Calculated properties

[PET-OMat-S (machine-learned potential)] ZrSe (P6₃/mmc, no. 194): volume of the conventional unit cell = 79.89 Å³, number of atoms in the cell = 4
[WC] YCuNiGe2 (I-4m2): unit-cell volume (Z = 2) = 161.6 Å³